First-principles data

Task: estimate the r²SCAN result for Ga2Ca3Ge2 (C2/m, #12).
Answer: elastic constant (C44) 37.4 GPa, elastic constant (C55) 38.7 GPa, elastic constant (C66) 32.3 GPa, elastic constant (C15) 5.1 GPa, elastic constant (C25) -1.4 GPa and elastic constant (C35) 24.8 GPa

Task: estimate the r²SCAN result for Ta5Y11O28 (Pm, #6).
Answer: elastic constant (C44) 88.5 GPa, elastic constant (C55) 74.4 GPa, elastic constant (C66) 107 GPa, elastic constant (C15) -2.9 GPa, elastic constant (C25) 0.4 GPa and elastic constant (C35) 0.9 GPa

Task: estimate the r²SCAN result for Al3Cu2NiZrY2 (Amm2, #38).
Answer: elastic constant (C11) 123 GPa, elastic constant (C12) 92.7 GPa, elastic constant (C13) 87.1 GPa, elastic constant (C22) 150 GPa, elastic constant (C23) 57.7 GPa and elastic constant (C33) 165 GPa

Task: estimate the r²SCAN+rVV10 result for Gd10C4Cl17 (P-1, #2).
Answer: elastic constant (C45) 4.6 GPa, elastic constant (C46) 2.0 GPa and elastic constant (C56) -0.4 GPa

Q: What does r²SCAN give for wolframite-type ScNbO4 (P2/c)?
A: The elastic constant (C44) is 64.1 GPa, the elastic constant (C55) is 97.2 GPa, the elastic constant (C66) is 62.8 GPa, the elastic constant (C15) is 1.1 GPa, the elastic constant (C25) is -20.5 GPa and the elastic constant (C35) is 18.4 GPa.

Task: estimate the r²SCAN result for In3Co2La3 (C2/m, #12).
Answer: elastic constant (C11) 99.5 GPa, elastic constant (C12) 53.9 GPa, elastic constant (C13) 19.6 GPa, elastic constant (C22) 120 GPa, elastic constant (C23) 45.5 GPa and elastic constant (C33) 129 GPa

Q: What does r²SCAN+rVV10 give for C13H14Cl2SiZr (P-1, #2)?
A: The elastic constant (C44) is 9.2 GPa, the elastic constant (C55) is 9.8 GPa, the elastic constant (C66) is 8.6 GPa, the elastic constant (C14) is -0.5 GPa, the elastic constant (C15) is 0.7 GPa and the elastic constant (C16) is 1.9 GPa.

Task: estimate the r²SCAN+U result for blödite-type Na2Co(SO4)2·4H2O.
Answer: elastic constant (C44) 22.0 GPa, elastic constant (C55) 20.7 GPa, elastic constant (C66) 28.4 GPa, elastic constant (C15) -1.4 GPa, elastic constant (C25) -1.0 GPa and elastic constant (C35) 2.1 GPa

Q: What does r²SCAN+rVV10 give for C10H7BrClNO (P-1, #2)?
A: The elastic constant (C45) is 1.1 GPa, the elastic constant (C46) is -3.1 GPa and the elastic constant (C56) is 0.3 GPa.

Q: What does r²SCAN+U give for CrAlCa2O5 (Ima2, #46)?
A: The elastic constant (C44) is 90.0 GPa, the elastic constant (C55) is 72.0 GPa and the elastic constant (C66) is 86.5 GPa.

Q: What does r²SCAN give for Ca2Mg3Pt2Sn (Cm)?
A: The elastic constant (C11) is 83.9 GPa, the elastic constant (C12) is 42.9 GPa, the elastic constant (C13) is 35.7 GPa, the elastic constant (C22) is 81.8 GPa, the elastic constant (C23) is 61.6 GPa and the elastic constant (C33) is 90.6 GPa.

Task: estimate the r²SCAN result for Sr3Ge2B6O16 (P-1, #2).
Answer: elastic constant (C44) 46.1 GPa, elastic constant (C55) 71.2 GPa, elastic constant (C66) 35.7 GPa, elastic constant (C14) -1.2 GPa, elastic constant (C15) -0.3 GPa and elastic constant (C16) 3.5 GPa

Task: estimate the r²SCAN result for Zr2MgN (R-3m, #166).
Answer: elastic constant (C11) 208 GPa, elastic constant (C12) 23.6 GPa, elastic constant (C13) 61.7 GPa, elastic constant (C33) 167 GPa, elastic constant (C44) 30.5 GPa and elastic constant (C14) 40.8 GPa

Q: What does r²SCAN give for AuPd2Mg3Sc3 (P-62m, #189)?
A: The elastic constant (C11) is 96.0 GPa, the elastic constant (C12) is 80.8 GPa, the elastic constant (C13) is 81.4 GPa, the elastic constant (C33) is 93.7 GPa and the elastic constant (C44) is 29.4 GPa.

Task: estimate the r²SCAN result for sodium orthogermanate (Na4GeO4) (P-1, #2).
Answer: elastic constant (C24) 9.0 GPa, elastic constant (C25) -0.3 GPa, elastic constant (C26) 2.6 GPa, elastic constant (C34) 5.2 GPa, elastic constant (C35) -7.6 GPa and elastic constant (C36) 0.7 GPa

Q: What does r²SCAN give for CuNd3SiS7 (P63, #173)?
A: The elastic constant (C11) is 126 GPa, the elastic constant (C12) is 41.8 GPa, the elastic constant (C13) is 50.1 GPa, the elastic constant (C33) is 109 GPa and the elastic constant (C44) is 37.7 GPa.

Task: estimate the r²SCAN result for Sr2NiPtIn4 (Amm2).
Answer: elastic constant (C44) 29.3 GPa, elastic constant (C55) 27.2 GPa and elastic constant (C66) 52.9 GPa

Task: estimate the r²SCAN+rVV10 result for Hg5CsCl11 (C2/m, #12).
Answer: elastic constant (C44) 5.7 GPa, elastic constant (C55) 9.9 GPa, elastic constant (C66) 9.0 GPa, elastic constant (C15) 1.9 GPa, elastic constant (C25) 1.3 GPa and elastic constant (C35) -1.8 GPa

Q: What does r²SCAN give for SrKB5O9 (P21/c, #14)?
A: The elastic constant (C46) is 1.5 GPa.

Task: estimate the r²SCAN+U result for Fe3YSr2O8 (P4/mmm, #123).
Answer: elastic constant (C11) 264 GPa, elastic constant (C12) 154 GPa, elastic constant (C13) 87.0 GPa, elastic constant (C33) 196 GPa, elastic constant (C44) 63.5 GPa and elastic constant (C66) 125 GPa

Task: estimate the r²SCAN result for NaAs (P212121, #19).
Answer: elastic constant (C44) 6.8 GPa, elastic constant (C55) 18.8 GPa and elastic constant (C66) 5.8 GPa

Task: estimate the r²SCAN result for Co2TaY2 (Immm, #71).
Answer: elastic constant (C44) 24.9 GPa, elastic constant (C55) 41.7 GPa and elastic constant (C66) 49.4 GPa

Task: estimate the r²SCAN result for V2HfH4 (I41/a, #88).
Answer: elastic constant (C16) 9.1 GPa

Q: What does r²SCAN+rVV10 give for elpasolite Cs2NaLaCl6 (Fm-3m)?
A: The elastic constant (C11) is 48.2 GPa, the elastic constant (C12) is 9.9 GPa and the elastic constant (C44) is 8.5 GPa.

Q: What does r²SCAN+rVV10 give for Rb3SbS4 (Pnma)?
A: The elastic constant (C44) is 9.1 GPa, the elastic constant (C55) is 7.9 GPa and the elastic constant (C66) is 12.7 GPa.

Q: What does r²SCAN give for Al3NiNb2 (P63/mmc, #194)?
A: The elastic constant (C11) is 327 GPa, the elastic constant (C12) is 71.0 GPa, the elastic constant (C13) is 99.9 GPa, the elastic constant (C33) is 328 GPa and the elastic constant (C44) is 119 GPa.

Task: estimate the r²SCAN result for Sr7Ir4O15 (P21).
Answer: elastic constant (C11) 231 GPa, elastic constant (C12) 84.2 GPa, elastic constant (C13) 89.8 GPa, elastic constant (C22) 186 GPa, elastic constant (C23) 82.3 GPa and elastic constant (C33) 189 GPa

Q: What does r²SCAN give for Ba3ScHf2O9 (P-3m1)?
A: The elastic constant (C11) is 267 GPa, the elastic constant (C12) is 90.1 GPa, the elastic constant (C13) is 98.7 GPa, the elastic constant (C33) is 261 GPa, the elastic constant (C44) is 96.8 GPa and the elastic constant (C14) is -11.4 GPa.

Q: What does r²SCAN give for Hf3Zr2In2 (C2/m)?
A: The elastic constant (C46) is -2.4 GPa.

Task: estimate the r²SCAN+rVV10 result for La6As2P3Se (C2/m, #12).
Answer: elastic constant (C44) 73.2 GPa, elastic constant (C55) 39.3 GPa, elastic constant (C66) 35.2 GPa, elastic constant (C15) 17.5 GPa, elastic constant (C25) -9.5 GPa and elastic constant (C35) -7.9 GPa

Task: estimate the r²SCAN result for Al11FeCa (C2/m, #12).
Answer: elastic constant (C46) -4.0 GPa

Task: estimate the r²SCAN+rVV10 and r²SCAN result for ordered Hg0.5Zn0.5Te (Pmn21, #31).
Answer: elastic constant (C44) 14.6 GPa, elastic constant (C55) 14.4 GPa and elastic constant (C66) 16.6 GPa